δ-GaSe (space group P63mc); HSE06+SOC; undoped carriers of each sign (900 K) 7.2e+14 per cm³
tetragonal LaSc2Rh (space group P4/mmm); DFT (r2SCAN); width of hyperbolic range 0.00 eV; mean interband ε2 from 800 to 2500 nm 40
monoclinic GeSeS (space group P21/c), Al_Ge defect, defect formation energy minimized over growth conditions; r2SCAN+rVV10 with HSE06 band edges (remark: further charges may be stable); formation energy with Fermi level in mid gap 0.61 eV
triclinic Sr3Hg9TeS11 (space group P1); r2SCAN+rVV10; volume 26 Å³ per atom
orthorhombic NbWPt2 (space group Pmmm); SevenNet-0 (machine-learned potential); volume 16 Å³ per atom
orthorhombic NH4At (space group Imm2), (001) in-plane biaxial strain of -1%; DFT (r2SCAN) (remark: doubtful: two programs disagree under PBEsol); lattice constant c 5.219 Å
GaGe (space group P-3m1); DFT (r2SCAN); net magnetic moment 0.0 μB per atom
Cs2NaInI6 (space group Fm-3m); hybrid DFT (HSE06); calculated band gap 1.6 eV
monoclinic In3Ga3AlAs7 (space group Cm), Fe_Ga defect (site 2 of 3), 1 in every 9 substituted; DFT (r2SCAN); net spin moment of the cell 5 μB; largest spin moment on one atom 3.601 μB
trigonal Sc5YO9 (space group P31m); r2SCAN+D3(BJ); volume 11 Å³ per atom
Cs2NaNbOF5 (space group I4mm), -0.5% uniaxial strain along [110]; DFT (r2SCAN); lattice constant a 6.302 Å; lattice constant c 8.741 Å; density 4.713 g/cm³; mean distance to the nearest neighbour 2.258 Å; shortest distance from O to its first shell of neighbours 1.776 Å; longest distance from O to its first shell of neighbours 1.776 Å
monoclinic Sr2LaNpO6 (space group P21/c); DFT (r2SCAN); sizes of spin moments (with spin-orbit coupling, Np) 1.68 μB
CoIr3 (space group P4/mmm); DFT (r2SCAN); colour CIELAB (L*) 89; colour CIELAB (a*) 0.00; colour CIELAB (b*) 1; colour CIELAB (C*) 1
monoclinic NaSnVO5 (space group C2/c); DFT (r2SCAN); field gradient Vzz (Na) 1.47 ×10²¹ V/m²; field gradient's asymmetry (Na) 0.98; quadrupole coupling size (Na) 3.70 MHz; highest NQR line (Na) 2.13 MHz; field gradient Vzz (Sn) -21.0 ×10²¹ V/m²; field gradient's asymmetry (Sn) 0.06
monoclinic K2ScNpSe4 (space group P2/m); r2SCAN+rVV10; electron density of states mass 0.61 m_e; effective density of conduction states at 300 K 1.2e+19 per cm³; distance to the next conduction band of its spin 0.06 eV; distance to the conduction bottom of the other spin 0.17 eV; hole mass 0.74 m_e; hole density of states mass 1.3 m_e
cubic Sr2Au6Si (space group Fm-3m); DFT (r2SCAN); volume 22 Å³ per atom